1. PdCuAuIn (F-43m, #216), recoil-free γ-ray resonance absorption by gold-197: r2SCAN Au quadrupole splitting 0.00 mm/s